Computed values

Formula, Symmetry, System, Functional, Remark, Result, experimental value
Fe2Pd3, Cmcm, -, r2SCAN meta-GGA, "metallic, and in good metals electrons carry most of the heat", Pugh's ratio B/G 3.98; longitudinal wave velocity 4.76 km s⁻¹; transverse elastic wave velocity v_t 2.07 km s⁻¹; Debye velocity 2.33 km s⁻¹; θ_Debye 287 K; minimum lattice thermal conductivity 0.85 W/(m·K), -
YF3, "P6_3/m, hexagonal", -, r2SCAN shifted to the HSE06 gap, -, ordinary refractive index at 589 nm 1.52; refractive index at 589 nm for light polarized along c 1.54, YF3 (Pnma): refractive index = 1.46 (at 2500 nm)
Rh3Pa3Sb4, "I-43d, cubic", V_Sb, r2SCAN with HSE06 band edges, -, zero-phonon line energy E_ZPL for capture of an electron by the defect with charge +2 0.53 eV; E_rel (e⁻ capture at q = +2) 0.07 eV; emission peak energy for radiative electron capture in charge state +2 0.45 eV; PL band width W(300 K) for electron capture by the +2 state 0.15 eV, -
V2Mg4O9, "P-3c1, trigonal", -, HSE06 hybrid DFT, -, computed bandgap 3.51 eV, -
PuMnCsS3, "Cmcm, orthorhombic", -, r2SCAN+rVV10, -, cesium 5p occupation number per atom 6.0; occupied Cs 5p band center relative to the valence band maximum -8.76 eV; manganese 3d occupation number per atom 5.3; occupied Mn 3d band center relative to the valence band maximum -3.15 eV; plutonium 6d occupation number per atom 2.2; plutonium 5f occupation number per atom 5.3, -
ZrSe2, R-3m, on the lattice of ZrS2, rVV10, -, softest optical mode frequency at q = 0 (negative if unstable) 34.58 cm^-1, -
V3RhS6, "P-1, triclinic", -, HSE06 hybrid DFT, -, computed bandgap 1.03 eV, -
UAuRbSeS2, "Cmcm, orthorhombic", -, r2SCAN+rVV10, -, principal EFG component V_zz at the S site 9.55 ×10²¹ V/m²; EFG asymmetry parameter η at the S site 0.02; absolute value of eQV_zz/h at the sulfur nucleus 16.0 MHz; frequency of the uppermost S NQR line 8.01 MHz, -
Cs2CrH4F10, P21/c, "(001) surface, ending in half a plane of F over H, half a plane of F and Cs, from the bulk band edges", r2SCAN+U, -, valence band maximum below the vacuum level 8.17 eV, -
Mo3WSe4S4, "P-6m2, hexagonal", -, r2SCAN+rVV10, -, bulk modulus B 55 GPa, -
Zn8Si, "I4/mmm, tetragonal", -, r2SCAN meta-GGA, -, reflectance trough wavelength 460 nm; reflectivity at the dip 77 %, -
monoclinic ZrO2, P21/c, Si on Zr's site next to Ta on Zr's site, PBE0, some electrons of Si_Zr–Ta_Zr(-2) may be the host's own; some electrons of Si_Zr(-2) may be the host's own, E_b for (Si_Zr–Ta_Zr)²⁻ from Si_Zr²⁻ + Ta_Zr⁰ (positive if bound) 0.11 eV, -